DFT results

| compound | space group | functional | result |
|---|---|---|---|
| orthorhombic La4AgN2 | Cmcm | DFT-r2SCAN | mean Bader effective charge Q_B of La 1.32 e; mean Bader effective charge Q_B of Ag -1.63 e; mean Bader effective charge Q_B of N -1.82 e |
| orthorhombic La2Ni9In | Cmmm | DFT-r2SCAN | mean Bader effective charge Q_B of La 1.43 e; mean Bader effective charge Q_B of Ni -0.33 e; mean Bader effective charge Q_B of In 0.14 e |